DFT results

## RhSb3 (Im-3)
vdW-DF3-opt2 results
volume of the conventional unit cell (Z = 8): 811.2 Å³
volume per atom: 25.35 Å³

## Au3Hf (Pmmn)
LAK results
volume of the conventional unit cell: 151.6 Å³
number of atoms in the cell: 8

## AgBCd2Se4 (I-4)
PET-MAD-S 1.6 (machine-learned potential) results
volume of the conventional unit cell (Z = 2): 380.9 Å³
volume per atom: 23.80 Å³

## LuV2O6 (C2/m)
HSE06 results
volume of the conventional unit cell (Z = 2): 214.0 Å³
volume per atom: 11.89 Å³